DFT results

Compound & Space group & Theory & Result \\
\hline
Al4PtCaGe2 & R-3m, rhombohedral & r²SCAN & free-carrier plasma frequency 3.84 eV; root mean square (RMS) electron velocity on the Fermi surface 6.13 ×10⁵ m/s; λ × ρ_0 21.9 ×10⁻¹⁶ Ω m²; lowest plasma frequency ω_p 3.05 eV; ω_p,max 4.17 eV; resistivity scaling figure of merit ρλ for the best axis 18.3 ×10⁻¹⁶ Ω m² \\
InTlLaSbSe4 & P2/m, monoclinic & PBEsol & formation energy -0.81 eV per atom \\